Simulation summary

[r2SCAN] La3Y2Pd2 in C2/m: E_above_hull = 49 meV per atom, E_coh = 4.51 eV/atom, electronic DOS g(E_F) = 1.00 per eV per atom, unrenormalised electronic heat capacity coefficient = 16.45 mJ/(mol K²), density = 6.43 g/cc
[PBEsol+DMFT] Pb2AuNi9 in P4/mmm: coefficient of the T-linear term in the electronic heat capacity = 77.56 mJ/(mol K²)
[r2SCAN] NpOS in P4/nmm: E_above_hull = 0.0 meV per atom, E_coh = 6.23 eV/atom, electronic DOS g(E_F) = 0.05 per eV per atom, unrenormalised electronic heat capacity coefficient = 0.33 mJ/(mol K²), density = 9.65 g/cc, E_form (SOC) = -2.838 eV/atom; vs expt.: density = 9.71 g/cm³ (tetragonal)
[r2SCAN] Cu6YO8Br in Fm-3m: heat capacity C_v at 50 K = 56 J/(mol K), heat capacity C_v at 100 K = 136 J/(mol K), heat capacity C_v at 200 K = 254 J/(mol K), heat capacity C_v at 298 K = 317 J/(mol K), heat capacity C_v at 600 K = 374 J/(mol K), heat capacity C_v at 1000 K = 390 J/(mol K)
[r2SCAN] ZrTi2Ni6 in P-1: E_above_hull = 109 meV per atom, E_coh = 5.12 eV/atom, electronic DOS g(E_F) = 0.61 per eV per atom, unrenormalised electronic heat capacity coefficient = 12.96 mJ/(mol K²), density = 7.75 g/cc
[r²SCAN+rVV10, harmonic, at constant volume] Cu2NS4 in C2/m: harmonic heat capacity C_V at 298 K (r2SCAN) = 153.3 J/(mol K)
[r²SCAN, quasi-harmonic to first order, at constant pressure, with the electrons' part, if any] gallium(III) arsenate (GaAsO4) in Cmmm: heat capacity at constant pressure at room temperature (r2SCAN) = 105.0 J/(mol K); vs expt.: GaAsO4 (P3121): heat capacity = 118.26 J/(mol K) (298 K)
[r2SCAN] Ru7Ta in P-6m2: E_above_hull = 39 meV per atom, E_coh = 6.60 eV/atom, electronic DOS g(E_F) = 1.02 per eV per atom, unrenormalised electronic heat capacity coefficient = 19.20 mJ/(mol K²), density = 13.16 g/cc, E_form (SOC) = -0.098 eV/atom